formula	space group	system	functional	surface energy [J/m2]
Zn₂Sr₂As₃	C2/m	(010) facet, top layer Zn2Sr2As3, then Zn2Sr2As3	r²SCAN	0.76